1. BaHg$_2$Li$_5$ (R$\bar{3}$m, No. 166): r2SCAN meta-GGA theoretical density 5.26 g/cm3, formation energy ΔE$_{cp}$ relative to the most competing phases 51 meV per atom, atomization energy per atom 1.60 eV atom⁻¹, density of states at the Fermi energy 0.41 per eV per atom
2. CsAuHg (Cmcm): r²SCAN+rVV10 theoretical density 8.31 g/cm3, formation energy ΔE$_{cp}$ relative to the most competing phases 109 meV per atom, atomization energy per atom 1.97 eV atom⁻¹
3. BaCa$_2$Mg$_3$Si$_3$ (P4/nmm, No. 129): DFT (PBE) theoretical density 2.75 g/cm3, formation energy ΔE$_{cp}$ relative to the most competing phases 26 meV per atom, atomization energy per atom 3.06 eV atom⁻¹, density of states at the Fermi energy 0.08 per eV per atom
4. GeLaNi (P4/nmm, No. 129): r2SCAN meta-GGA theoretical density 7.14 g/cm3, formation energy ΔE$_{cp}$ relative to the most competing phases 51 meV per atom, atomization energy per atom 4.87 eV atom⁻¹, density of states at the Fermi energy 0.76 per eV per atom
5. CsCu4Se3 (P4/mmm): r2SCAN meta-GGA theoretical density 6.14 g/cm3, formation energy ΔE$_{cp}$ relative to the most competing phases 20 meV per atom, atomization energy per atom 3.44 eV atom⁻¹, density of states at the Fermi energy 0.45 per eV per atom
6. DyGa$_2$Pt$_3$ (P6$_3$/mmc, No. 194): r2SCAN meta-GGA theoretical density 14.39 g/cm3, formation energy ΔE$_{cp}$ relative to the most competing phases -22 meV per atom, density of states at the Fermi energy 0.32 per eV per atom
7. HfN (Pm$\bar{3}$m, No. 221): r2SCAN meta-GGA theoretical density 11.19 g/cm3, formation energy ΔE$_{cp}$ relative to the most competing phases 1071 meV per atom, atomization energy per atom 6.42 eV atom⁻¹, density of states at the Fermi energy 0.67 per eV per atom [expt.: HfN (NaCl type, Fm-3m): cohesive energy = 8.03 eV per atom; HfN (cubic, Fm-3m): density = 13.9 g/cm³]
8. VPt3 (Pm-3m), no spin: DFT (PBE) theoretical density 17.63 g/cm3, atomization energy per atom 5.89 eV atom⁻¹, density of states at the Fermi energy 2.22 per eV per atom
9. Mg2MnH6 (I4/mmm): r2SCAN meta-GGA theoretical density 2.68 g/cm3, formation energy ΔE$_{cp}$ relative to the most competing phases 35 meV per atom, atomization energy per atom 2.50 eV atom⁻¹, density of states at the Fermi energy 0.23 per eV per atom
10. As$_2$KRe$_4$ (Cmmm, No. 65): r2SCAN meta-GGA theoretical density 10.99 g/cm3, formation energy ΔE$_{cp}$ relative to the most competing phases 82 meV per atom, atomization energy per atom 5.37 eV atom⁻¹, density of states at the Fermi energy 0.62 per eV per atom
11. As$_2$CsIrPt (I$\bar{4}$m2, No. 119): r2SCAN meta-GGA theoretical density 9.23 g/cm3, formation energy ΔE$_{cp}$ relative to the most competing phases 93 meV per atom, atomization energy per atom 4.33 eV atom⁻¹, density of states at the Fermi energy 0.61 per eV per atom
12. Cu$_4$HfLi (F$\bar{4}$3m, No. 216): r2SCAN meta-GGA theoretical density 8.96 g/cm3, formation energy ΔE$_{cp}$ relative to the most competing phases 39 meV per atom, atomization energy per atom 4.01 eV atom⁻¹, density of states at the Fermi energy 0.56 per eV per atom